When Mo$_3$AlGa$_2$Sb$_3$ in Fmm2 (-2.4% equibiaxial strain in (100)) is calculated with PBEsol+DMFT, the electronic heat capacity coefficient γ is 2.610 mJ/(mol K²).